Simulation summary

According to r²SCAN, Hf2PdAl3 (P63/mmc) has an ε″ (interband, 0.5 eV) of 64, an ε″ (interband, 0.75 eV) of 49, an ε″ (interband, 1 eV) of 32, an ε″ (interband, 1.25 eV) of 24, an ε″ (interband, 1.5 eV) of 21 and an ε″ (interband, 2 eV) of 19.